Computed values

- GeS2 (space group I-42d, No. 122): r2SCAN electronic permittivity 5.32, ionic permittivity 2.72, refractive index 2.31, birefringence 0.045, reflectance below the gap 0.156, electronic polarisability 10.2 Å³ per formula unit [measured: GeS2 (amorphous): refractive index 2.2 (at 589 nm)]
- AuSiAs (space group C2, No. 5): r2SCAN electronic permittivity 19.1, ionic permittivity 1.73, refractive index 4.37, birefringence 1.199, reflectance below the gap 0.394, electronic polarisability 12.7 Å³ per formula unit
- FeSnWO6 (space group C2/c, No. 15): HSE06 electronic permittivity 5.33, refractive index 2.31, birefringence 0.326, reflectance below the gap 0.157, electronic polarisability 14.3 Å³ per formula unit
- Al2SbP (space group P-4m2, No. 115): r²SCAN and r²SCAN+rVV10 electronic permittivity 8.91, ionic permittivity 1.85, refractive index 2.99, birefringence 0.047, reflectance below the gap 0.248, electronic polarisability 17.0 Å³ per formula unit